With r2SCAN with spin–orbit coupling, we obtain for orthorhombic InP5 in Pmc21 (remark: The undoped crystal's own electrons and holes change the coefficient by 10 μV/K or more up to 10¹⁸ per cm³ at 600 K and up to 10¹⁹ at 900 K, and the second set's often at heavier doping and lower temperature too. Those values hang on the gap, and on giving electrons and holes the same relaxation time. r2SCAN usually makes a gap too narrow. HSE06 gives these bands a gap of 0.90 eV) an intrinsic carrier conc. (T = 300 K) of 9.9e+13 per cm³, an intrinsic carrier conc. (T = 600 K) of 1.7e+17 per cm³ and an intrinsic carrier conc. (T = 900 K) of 3.1e+18 per cm³. Calculations on triclinic NiY6Br10 in P-1 with HSE06 with spin–orbit coupling yield an intrinsic carrier conc. (T = 600 K) of 4.4e+16 per cm³ and an intrinsic carrier conc. (T = 900 K) of 1.6e+18 per cm³. With r2SCAN with spin–orbit coupling, we obtain for half-Heusler SnAuSc in F-43m (remark: The undoped crystal's own electrons and holes change the coefficient by 10 μV/K or more up to 10¹⁹ per cm³ at 300 K, up to 10²⁰ at 600 K and up to 10²⁰ at 900 K, and the second set's often at heavier doping and lower temperature too. Those values, of which some even have their sign reversed, hang on the gap, and on giving electrons and holes the same relaxation time. r2SCAN usually makes a gap too narrow. HSE06 gives these bands a gap of 0.17 eV) an intrinsic carrier conc. (T = 300 K) of 5.6e+18 per cm³, an intrinsic carrier conc. (T = 600 K) of 3.6e+19 per cm³ and an intrinsic carrier conc. (T = 900 K) of 8.8e+19 per cm³. With HSE06 with spin–orbit coupling, we obtain for rhombohedral TiBi3Ag3S8 in R-3m an intrinsic carrier conc. (T = 600 K) of 1.4e+16 per cm³ and an intrinsic carrier conc. (T = 900 K) of 6.7e+17 per cm³. Calculations on monoclinic Sn2Cd2AsP3 in C2 with HSE06 with spin–orbit coupling yield an intrinsic carrier conc. (T = 600 K) of 5.2e+14 per cm³ and an intrinsic carrier conc. (T = 900 K) of 2.9e+16 per cm³. With HSE06 with spin–orbit coupling, we obtain for half-Heusler SnCoNb an intrinsic carrier conc. (T = 900 K) of 9.3e+16 per cm³. Calculations on tetragonal Cu2AgAsS4 in I-42m with HSE06 with spin–orbit coupling yield an intrinsic carrier conc. (T = 600 K) of 3.1e+14 per cm³ and an intrinsic carrier conc. (T = 900 K) of 5.1e+16 per cm³. With r2SCAN with spin–orbit coupling, we obtain for trigonal La2GeI2 in P-3m1 (remark: The undoped crystal's own electrons and holes change the coefficient by 10 μV/K or more up to 10¹⁹ per cm³ at 600 K and up to 10²⁰ at 900 K, and the second set's often at heavier doping and lower temperature too. Those values, of which some even have their sign reversed, hang on the gap, and on giving electrons and holes the same relaxation time. r2SCAN usually makes a gap too narrow. HSE06 gives these bands a gap of 0.55 eV) an intrinsic carrier conc. (T = 300 K) of 4.1e+15 per cm³, an intrinsic carrier conc. (T = 600 K) of 1.9e+18 per cm³ and an intrinsic carrier conc. (T = 900 K) of 1.9e+19 per cm³. With HSE06 with spin–orbit coupling, we obtain for tetragonal BiSr2 in I4/mmm an intrinsic carrier conc. (T = 300 K) of 1.3e+20 per cm³, an intrinsic carrier conc. (T = 600 K) of 2.1e+20 per cm³ and an intrinsic carrier conc. (T = 900 K) of 2.8e+20 per cm³. With r2SCAN with spin–orbit coupling, we obtain for ullmannite-type IrBiS (remark: The undoped crystal's own electrons and holes change the coefficient by 10 μV/K or more up to 10¹⁹ per cm³ at 900 K, and the second set's often at heavier doping and lower temperature too. Those values hang on the gap, and on giving electrons and holes the same relaxation time. r2SCAN usually makes a gap too narrow. HSE06 gives these bands a gap of 1.20 eV) an intrinsic carrier conc. (T = 600 K) of 7.7e+16 per cm³ and an intrinsic carrier conc. (T = 900 K) of 2.3e+18 per cm³. Calculations on tetragonal Al2CuAsSe2 in I-4m2 with r2SCAN with spin–orbit coupling (remark: The undoped crystal's own electrons and holes change the coefficient by 10 μV/K or more up to 10¹⁸ per cm³ at 900 K, and the second set's often at heavier doping and lower temperature too. Those values hang on the gap, and on giving electrons and holes the same relaxation time. r2SCAN usually makes a gap too narrow. HSE06 gives these bands a gap of 1.77 eV) yield an intrinsic carrier conc. (T = 600 K) of 8.1e+14 per cm³ and an intrinsic carrier conc. (T = 900 K) of 7.4e+16 per cm³. Calculations on monoclinic AsSeI in P21/c with r2SCAN with spin–orbit coupling yield an intrinsic carrier conc. (T = 900 K) of 2.3e+16 per cm³. With r2SCAN with spin–orbit coupling, we obtain for orthorhombic RuAsP in Pmn21 (remark: The undoped crystal's own electrons and holes change the coefficient by 10 μV/K or more up to 10¹⁹ per cm³ at 600 K and up to 10²⁰ at 900 K, and the second set's often at heavier doping and lower temperature too. Those values hang on the gap, and on giving electrons and holes the same relaxation time. r2SCAN usually makes a gap too narrow. HSE06 gives these bands a gap of 0.95 eV) an intrinsic carrier conc. (T = 300 K) of 3.9e+15 per cm³, an intrinsic carrier conc. (T = 600 K) of 1.2e+18 per cm³ and an intrinsic carrier conc. (T = 900 K) of 1.2e+19 per cm³. Calculations on Sr2Sn(Se4)(OH)6·6H2O in P-1 with r2SCAN with spin–orbit coupling (remark: The undoped crystal's own electrons and holes change the coefficient by 10 μV/K or more up to 10¹⁸ per cm³ at 600 K and up to 10¹⁹ at 900 K, and the second set's often at heavier doping and lower temperature too. Those values, of which some even have their sign reversed, hang on the gap, and on giving electrons and holes the same relaxation time. r2SCAN usually makes a gap too narrow. HSE06 gives these bands a gap of 1.45 eV) yield an intrinsic carrier conc. (T = 600 K) of 8.5e+16 per cm³ and an intrinsic carrier conc. (T = 900 K) of 2e+18 per cm³. Calculations on half-Heusler PdYSb with r2SCAN with spin–orbit coupling (remark: The undoped crystal's own electrons and holes change the coefficient by 10 μV/K or more up to 10¹⁸ per cm³ at 300 K, up to 10¹⁹ at 600 K and up to 10²⁰ at 900 K, and the second set's often at heavier doping and lower temperature too. Those values hang on the gap, and on giving electrons and holes the same relaxation time. HSE06 gives these bands a gap of 0.34 eV) yield an intrinsic carrier conc. (T = 300 K) of 4.4e+17 per cm³, an intrinsic carrier conc. (T = 600 K) of 8.5e+18 per cm³ and an intrinsic carrier conc. (T = 900 K) of 3e+19 per cm³. With HSE06 with spin–orbit coupling, we obtain for monoclinic NbCuO3 in P21/c an intrinsic carrier conc. (T = 900 K) of 7.6e+15 per cm³. Calculations on trigonal Bi4Mg5Sr in P-3m1 with r2SCAN with spin–orbit coupling (remark: The undoped crystal's own electrons and holes change the coefficient by 10 μV/K or more up to 10¹⁹ per cm³ at 300 K, up to 10²⁰ at 600 K and up to 10²⁰ at 900 K, and the second set's often at heavier doping and lower temperature too. Those values, of which some even have their sign reversed, hang on the gap, and on giving electrons and holes the same relaxation time. r2SCAN usually makes a gap too narrow. HSE06 gives these bands no gap) yield an intrinsic carrier conc. (T = 300 K) of 2.8e+18 per cm³, an intrinsic carrier conc. (T = 600 K) of 1.8e+19 per cm³ and an intrinsic carrier conc. (T = 900 K) of 4.4e+19 per cm³. Calculations on monoclinic AuCuS4 in P2/c with r2SCAN with spin–orbit coupling (remark: The undoped crystal's own electrons and holes change the coefficient by 10 μV/K or more up to 10¹⁸ per cm³ at 300 K, up to 10¹⁹ at 600 K and up to 10²⁰ at 900 K, and the second set's often at heavier doping and lower temperature too. Those values, of which some even have their sign reversed, hang on the gap, and on giving electrons and holes the same relaxation time. r2SCAN usually makes a gap too narrow. HSE06 gives these bands a gap of 0.71 eV) yield an intrinsic carrier conc. (T = 300 K) of 3.7e+17 per cm³, an intrinsic carrier conc. (T = 600 K) of 1e+19 per cm³ and an intrinsic carrier conc. (T = 900 K) of 4.5e+19 per cm³. Calculations on stannite-type CdCu2SiTe4 with HSE06 with spin–orbit coupling yield an intrinsic carrier conc. (T = 600 K) of 7.1e+14 per cm³ and an intrinsic carrier conc. (T = 900 K) of 5e+16 per cm³. With HSE06 with spin–orbit coupling, we obtain for monoclinic As2Se2S in C2/m an intrinsic carrier conc. (T = 600 K) of 1.8e+15 per cm³ and an intrinsic carrier conc. (T = 900 K) of 1.3e+17 per cm³. Calculations on cubic Ga7InAs8 in F-43m with HSE06 with spin–orbit coupling yield an intrinsic carrier conc. (T = 600 K) of 4.6e+14 per cm³ and an intrinsic carrier conc. (T = 900 K) of 2.4e+16 per cm³. Calculations on rhombohedral VCu3TeS3 in R3m with r2SCAN with spin–orbit coupling (remark: The undoped crystal's own electrons and holes change the coefficient by 10 μV/K or more up to 10¹⁸ per cm³ at 900 K, and the second set's often at heavier doping and lower temperature too. Those values hang on the gap, and on giving electrons and holes the same relaxation time. r2SCAN usually makes a gap too narrow. HSE06 gives these bands a gap of 1.56 eV) yield an intrinsic carrier conc. (T = 600 K) of 4.3e+16 per cm³ and an intrinsic carrier conc. (T = 900 K) of 1.7e+18 per cm³. With HSE06 with spin–orbit coupling, we obtain for orthorhombic Th2B2C3 in Pnnm an intrinsic carrier conc. (T = 300 K) of 1.5e+21 per cm³, an intrinsic carrier conc. (T = 600 K) of 1.5e+21 per cm³ and an intrinsic carrier conc. (T = 900 K) of 1.6e+21 per cm³. With r2SCAN with spin–orbit coupling, we obtain for monoclinic InZnAgTe3 in Cm (remark: The undoped crystal's own electrons and holes change the coefficient by 10 μV/K or more up to 10¹⁸ per cm³ at 600 K and up to 10¹⁹ at 900 K, and the second set's often at heavier doping and lower temperature too. Those values hang on the gap, and on giving electrons and holes the same relaxation time. r2SCAN usually makes a gap too narrow. HSE06 gives these bands a gap of 0.87 eV) an intrinsic carrier conc. (T = 300 K) of 1.9e+14 per cm³, an intrinsic carrier conc. (T = 600 K) of 7.8e+16 per cm³ and an intrinsic carrier conc. (T = 900 K) of 8.7e+17 per cm³.